Simulation summary

Within PBE, beta-tridymite O2Si in P63/mmc is found to have a volume of the conventional unit cell of 207.9 Å³ and a number of atoms in the cell of 12.
HfNbSi4Zr2 in Pmm2 was studied in PBEsol, where its volume of the unit cell (8 atoms) equals 135.6 Å³.
CoPd in R-3m was studied in revTPSS (remark: not the ground state), where its unit cell volume (hexagonal axes, Z = 3) equals 77.09 Å³.
BrNTi in R-3m was studied in LDA, where its cell volume V (hexagonal axes) equals 277.9 Å³, its number of atoms in the cell equals 18 and its volume per atom equals 15.44 Å³.
S3SeTiZr in Cm was studied in rVV10, where its cell volume (12 atoms) equals 265.7 Å³ and its volume per atom equals 22.15 Å³.
Within r2SCAN, Mg2SiO4 in P-3m1 is found to have a cell volume V (Z = 2) of 145.9 Å³ and a volume per atom of 10.42 Å³.
Within MACE-MPA-0 (machine-learned potential), U3Fe2NiAl3 in P-62m is found to have a cell volume (Z = 1) of 148.7 Å³ and a volume per atom of 16.53 Å³.
CsNa2RbSeTe in P4mm was studied in PBEsol, where its unit cell volume equals 207.5 Å³, its number of atoms in the cell equals 6 and its volume per atom equals 34.59 Å³.